Zr6Ge2N in P-31m; rev-vdW-DF2; calculated band gap 0.00 eV
RbAlPH in P6₃mc, hexagonal, -3% biaxial strain parallel to (0001); B3LYP+SOC; calculated band gap 3.29 eV
K₃NaAg₂SbBi in Pm, monoclinic; r2SCAN; calculated band gap 1.17 eV
CaSbSe₂F in P4/nmm, tetragonal; r2SCAN+D3(BJ); calculated band gap 0.00 eV
Y₂WO₆ in P4₂/mnm, tetragonal; HSE06; calculated band gap 4.11 eV
AlLaAg₂ in R3̄m, rhombohedral; HSE06; calculated band gap 0.00 eV
AgCu₂PS₄ in I4̄2m, tetragonal; HSE06; calculated band gap 2.54 eV
K₄Pu₃TiTe₈ in R3̄m, rhombohedral; r2SCAN+rVV10; calculated band gap 0.36 eV